Calculated properties

Task: estimate the r2SCAN + SOC result for orthorhombic distrontium cerate in #55.
Answer: valence-band spin splitting Δv 0.00 meV, spin-splitting coefficient αVB 0.00 eV Å, conduction-electron spin splitting 0.00 meV and spin-splitting coefficient α for conduction electrons 0.00 eV Å

Task: estimate the r2SCAN + SOC result for Pt3TeS8 in R-3m.
Answer: valence-band spin splitting Δv 0.00 meV, spin-splitting coefficient αVB 0.00 eV Å, conduction-electron spin splitting 0.00 meV and spin-splitting coefficient α for conduction electrons 0.00 eV Å

Task: estimate the r2SCAN + SOC result for triclinic Tl₂GeS₃ in #2.
Answer: valence-band spin splitting Δv 0.00 meV, spin-splitting coefficient αVB 0.00 eV Å, conduction-electron spin splitting 0.00 meV and spin-splitting coefficient α for conduction electrons 0.00 eV Å

Task: estimate the r2SCAN + SOC result for triclinic C₁₅H₁₂AgN₃O₃S in #2.
Answer: valence-band spin splitting Δv 0.00 meV, spin-splitting coefficient αVB 0.00 eV Å, conduction-electron spin splitting 0.00 meV and spin-splitting coefficient α for conduction electrons 0.00 eV Å

Q: What does r2SCAN + SOC give for trigonal RbKThBr₆ in #163?
A: The valence-band spin splitting Δv is 0.00 meV, the spin-splitting coefficient αVB is 0.00 eV Å, the conduction-electron spin splitting is 0.00 meV and the spin-splitting coefficient α for conduction electrons is 0.00 eV Å.

Q: What does r2SCAN + SOC give for monoclinic C₁₁H₁₃NO in #4?
A: The valence-band spin splitting Δv is 0.00 meV and the conduction-electron spin splitting is 0.00 meV.

Q: What does r2SCAN + SOC give for CuGa2Se3Br in Cm?
A: The valence-band spin splitting Δv is 0.00 meV, the conduction-electron spin splitting is 0.00 meV and the spin-splitting coefficient α for conduction electrons is 0.15 eV Å.

Task: estimate the r2SCAN + SOC result for cubic VIrSi in #216.
Answer: valence-band spin splitting Δv 0.00 meV and conduction-electron spin splitting 0.00 meV

Task: estimate the r2SCAN + SOC result for orthorhombic BaCaSn₂O₆ in #26.
Answer: valence-band spin splitting Δv 0.00 meV and conduction-electron spin splitting 0.00 meV

Task: estimate the r2SCAN + SOC result for AuP10 in P-1.
Answer: valence-band spin splitting Δv 0.00 meV, spin-splitting coefficient αVB 0.00 eV Å, conduction-electron spin splitting 0.00 meV and spin-splitting coefficient α for conduction electrons 0.00 eV Å

Task: estimate the r2SCAN + SOC result for monoclinic KZnInBr₄ in #11.
Answer: valence-band spin splitting Δv 0.00 meV, spin-splitting coefficient αVB 0.00 eV Å, conduction-electron spin splitting 0.00 meV and spin-splitting coefficient α for conduction electrons 0.00 eV Å

Q: What does r2SCAN + SOC give for monoclinic K₂ZrBr₂Cl₄ in #12?
A: The valence-band spin splitting Δv is 0.00 meV, the spin-splitting coefficient αVB is 0.00 eV Å, the conduction-electron spin splitting is 0.00 meV and the spin-splitting coefficient α for conduction electrons is 0.00 eV Å.

Task: estimate the r2SCAN + SOC result for ScAsS in Pnma.
Answer: valence-band spin splitting Δv 0.00 meV, spin-splitting coefficient αVB 0.00 eV Å, conduction-electron spin splitting 0.00 meV and spin-splitting coefficient α for conduction electrons 0.00 eV Å

Task: estimate the r2SCAN + SOC result for LiSr3As2H in Pnma.
Answer: valence-band spin splitting Δv 0.00 meV, spin-splitting coefficient αVB 0.00 eV Å, conduction-electron spin splitting 0.00 meV and spin-splitting coefficient α for conduction electrons 0.00 eV Å

Q: What does r2SCAN + SOC give for triclinic C₂₄H₂₀N₂O₆ in #2?
A: The valence-band spin splitting Δv is 0.00 meV, the spin-splitting coefficient αVB is 0.00 eV Å, the conduction-electron spin splitting is 0.00 meV and the spin-splitting coefficient α for conduction electrons is 0.00 eV Å.

Task: estimate the r2SCAN + SOC result for KSc(SeO3)2 in P63mc.
Answer: valence-band spin splitting Δv 0.00 meV and conduction-electron spin splitting 0.00 meV